DFT results

With DFT-r2SCAN, we obtain for Sr3BiO6 in R-3 an energy above hull of 111 meV/atom, a cohesive energy of 4.63 eV/atom, a states at Fermi level of 0.63 per eV per atom, an unenhanced Sommerfeld coefficient of 14.8 mJ/(mol K²), a density of 5.73 g/cm³ and a formation energy with spin-orbit coupling of -2.113 eV/atom.
Calculations on InAl$_4$N$_5$ in Imm2, no. 44 with DFT-r2SCAN yield a lowest optical phonon at the zone centre (negative if imaginary) of 128.0 cm⁻¹, a mean linear thermal expansion coefficient at 300 K of 3.083 10⁻⁶/K, a mean Grüneisen parameter at 300 K of 0.771, a heat capacity at constant pressure at 300 K of 159.2 J/(mol K) and an entropy at 298.15 K of 124.1 J/(mol K).
With DFT-r2SCAN, we obtain for Zr$_6$TiZn$_5$ in Cmmm, no. 65 an energy above hull of 21 meV/atom, a cohesive energy of 4.10 eV/atom, a states at Fermi level of 0.59 per eV per atom, an unenhanced Sommerfeld coefficient of 16.6 mJ/(mol K²) and a density of 6.78 g/cm³.
With DFT-r2SCAN, we obtain for a-Mo$_{51}$Si$_{49}$ (remark: a learned potential made the glass) a vibrational entropy at 300 K of 3.09 k_B per atom and a zero-point energy of 45.6 meV/atom.
With DFT-r2SCAN, we obtain for WRu$_2$P in P4/mmm, no. 123 an energy above hull of 124 meV/atom, a cohesive energy of 6.22 eV/atom, a states at Fermi level of 0.39 per eV per atom, an unenhanced Sommerfeld coefficient of 3.68 mJ/(mol K²), a density of 12.91 g/cm³ and a formation energy with spin-orbit coupling of -0.227 eV/atom.
With PBEsol+DMFT, we obtain for Mg$_3$Ru in P6$_3$/mmc, no. 194 an electronic heat capacity coefficient γ of 5.980 mJ/(mol K²).
Calculations on Co3Zn in R-3m with PBEsol+DMFT yield an electronic heat capacity coefficient γ of 42.20 mJ/(mol K²).
With PBEsol+DMFT, we obtain for Pd7Cu in Fm-3m an electronic heat capacity coefficient γ of 46.896 mJ/(mol K²).
With DFT-r2SCAN, we obtain for Cr$_{14}$VS$_{20}$ in C2/m, no. 12 an energy above hull of 3 meV/atom, a cohesive energy of 4.26 eV/atom, a states at Fermi level of 0.15 per eV per atom, an unenhanced Sommerfeld coefficient of 12.6 mJ/(mol K²) and a density of 4.02 g/cm³.
Calculations on T′-Pr2CuO4 in I4/mmm with DFT-r2SCAN yield a vibrational entropy (50 K) of 10.5 J/(mol K), a vibrational entropy (100 K) of 41.3 J/(mol K), a vibrational entropy (200 K) of 107.8 J/(mol K), a vibrational entropy (298 K) of 161.7 J/(mol K), a vibrational entropy (600 K) of 272.3 J/(mol K) and a vibrational entropy (1000 K) of 359.1 J/(mol K).
Calculations on ZrTi$_2$Pd$_8$ in C2/m, no. 12 with DFT-r2SCAN yield an energy above hull of 65 meV/atom, a cohesive energy of 5.01 eV/atom, a states at Fermi level of 0.57 per eV per atom, an unenhanced Sommerfeld coefficient of 14.7 mJ/(mol K²) and a density of 10.12 g/cm³.
Calculations on Cr3Fe2N in P41212 with DFT-r2SCAN yield an energy above hull of 238 meV/atom, a cohesive energy of 4.15 eV/atom, a states at Fermi level of 0.72 per eV per atom, an unenhanced Sommerfeld coefficient of 10.14 mJ/(mol K²) and a density of 7.02 g/cm³.
With DFT-r2SCAN, we obtain for BaSrAg in Pbca, no. 61 an energy above hull of 30 meV/atom, a cohesive energy of 2.40 eV/atom, a states at Fermi level of 0.84 per eV per atom, an unenhanced Sommerfeld coefficient of 5.94 mJ/(mol K²) and a density of 4.30 g/cm³.
With DFT-r2SCAN, we obtain for Mg$_2$Ag$_5$In$_2$ in Amm2, no. 38 an energy above hull of 53 meV/atom, a cohesive energy of 2.60 eV/atom, a states at Fermi level of 0.17 per eV per atom, an unenhanced Sommerfeld coefficient of 3.51 mJ/(mol K²) and a density of 8.05 g/cm³.
With PBEsol+DMFT, we obtain for Ta$_2$Pd$_3$ in Fmmm, no. 69 an electronic heat capacity coefficient γ of 6.025 mJ/(mol K²).
Calculations on Mg$_3$ZnSe$_4$ in P$\bar{4}$3m, no. 215 with first-order quasi-harmonic phonons in HSE06 (with r2SCAN's k-mesh correction) yield a mean linear thermal expansion at 300 K by HSE06 of 6.5 10⁻⁶/K, a mean linear thermal expansion from 300 to 1000 K by HSE06 of 7.2 10⁻⁶/K, a mean Grüneisen parameter at 300 K by HSE06 of 0.66, a thermal pressure coefficient at 300 K by HSE06 of 0.99 MPa/K, a Reuss bulk modulus at 300 K by HSE06 of 50.5 GPa and a heat capacity at constant pressure at 300 K by HSE06 of 185.6 J/(mol K).
With DFT-r2SCAN, we obtain for MgVPt$_{14}$ in P4/mmm, no. 123 an energy above hull of 28 meV/atom, a cohesive energy of 5.68 eV/atom, a states at Fermi level of 1.09 per eV per atom, an unenhanced Sommerfeld coefficient of 41.3 mJ/(mol K²), a density of 19.31 g/cm³ and a formation energy with spin-orbit coupling of -0.292 eV/atom.
With r2SCAN+rVV10, we obtain for Na3LaPa2Te6 in C2/m an energy above hull of 35 meV/atom, a cohesive energy of 4.27 eV/atom, a states at Fermi level of 0.48 per eV per atom, an unenhanced Sommerfeld coefficient of 13.7 mJ/(mol K²), a density of 6.12 g/cm³ and a formation energy with spin-orbit coupling of -1.225 eV/atom.
Calculations on RuIn$_2$ in P4/mmm, no. 123 with DFT-r2SCAN yield an energy above hull of 48 meV/atom, a cohesive energy of 3.87 eV/atom, a states at Fermi level of 0.42 per eV per atom, an unenhanced Sommerfeld coefficient of 2.94 mJ/(mol K²) and a density of 8.69 g/cm³.
Calculations on Sc$_5$RhNi$_4$ in P4/mmm, no. 123 with PBEsol+DMFT yield an electronic heat capacity coefficient γ of 16.90 mJ/(mol K²).
With DFT-r2SCAN, we obtain for UWB$_4$ in Cmmm, no. 65 an energy above hull of 0.0 meV/atom, a cohesive energy of 6.91 eV/atom, a states at Fermi level of 0.38 per eV per atom, an unenhanced Sommerfeld coefficient of 5.34 mJ/(mol K²), a density of 12.17 g/cm³ and a formation energy with spin-orbit coupling of -0.559 eV/atom.
Calculations on MoRu$_6$Ga$_5$ in Immm, no. 71 with DFT-r2SCAN yield an energy above hull of 0.0 meV/atom, a cohesive energy of 5.15 eV/atom, a states at Fermi level of 0.30 per eV per atom, an unenhanced Sommerfeld coefficient of 8.5 mJ/(mol K²) and a density of 10.63 g/cm³.
Calculations on a (100) slab of RuCo$_2$CuAl$_4$ in I4/mmm, no. 139 (d$_{slab}$ = 5.9 Å) with PBEsol+DMFT yield an electronic heat capacity coefficient γ of 29.040 mJ/(mol K²).
With DFT-r2SCAN, we obtain for LaY$_2$InN in P4/mmm, no. 123 an energy above hull of 46 meV/atom, a cohesive energy of 4.96 eV/atom, a states at Fermi level of 0.41 per eV per atom, an unenhanced Sommerfeld coefficient of 4.85 mJ/(mol K²) and a density of 6.16 g/cm³.
With PBEsol, harmonic, we obtain for CsScMo$_2$O$_8$ in P$\bar{3}$m1, no. 164 a ratio of the lowest phonon gap's upper edge to its lower (1 if there is no gap) by PBEsol of 1.36, a zero-point energy by PBEsol of 64.8 meV per atom and a vibrational entropy at 298 K by PBEsol of 319 J/(mol K).
Calculations on Rh4Cu3Ge in I4/mmm with DFT-r2SCAN yield an energy above hull of 61 meV/atom, a cohesive energy of 4.80 eV/atom, a states at Fermi level of 0.97 per eV per atom, an unenhanced Sommerfeld coefficient of 18.24 mJ/(mol K²) and a density of 10.85 g/cm³.
Calculations on LaYIr2Al in Imm2 with DFT-r2SCAN yield an energy above hull of 28 meV/atom, a cohesive energy of 6.09 eV/atom, a states at Fermi level of 0.44 per eV per atom, an unenhanced Sommerfeld coefficient of 5.20 mJ/(mol K²), a density of 9.98 g/cm³ and a formation energy with spin-orbit coupling of -0.897 eV/atom.
With DFT-r2SCAN, we obtain for VCoSi in P2$_1$/m, no. 11 a cohesive energy of 5.21 eV/atom, a states at Fermi level of 0.44 per eV per atom, an unenhanced Sommerfeld coefficient of 3.09 mJ/(mol K²) and a density of 6.43 g/cm³.
Calculations on Ti$_3$AlC in Cmcm, no. 63 with DFT-r2SCAN yield an energy above hull of 0.0 meV/atom, a cohesive energy of 5.71 eV/atom, a states at Fermi level of 0.66 per eV per atom, an unenhanced Sommerfeld coefficient of 7.75 mJ/(mol K²) and a density of 4.22 g/cm³.
With PBEsol+DMFT, we obtain for TaRhCo4 in F-43m an electronic heat capacity coefficient γ of 63.54 mJ/(mol K²).
Calculations on Li$_5$TaO$_5$ in C2/c, no. 15 with DFT-r2SCAN yield a vibrational entropy (50 K) of 9 J/(mol K), a vibrational entropy (100 K) of 34 J/(mol K), a vibrational entropy (200 K) of 107 J/(mol K), a vibrational entropy (298 K) of 177 J/(mol K), a vibrational entropy (600 K) of 338 J/(mol K) and a vibrational entropy (1000 K) of 471 J/(mol K).
Calculations on Zn$_3$BeTe$_4$ in P$\bar{4}$3m, no. 215 (element: Te) with PBEsol, harmonic, at constant volume yield a harmonic heat capacity at 298 K by PBEsol of 186.4 J/(mol K).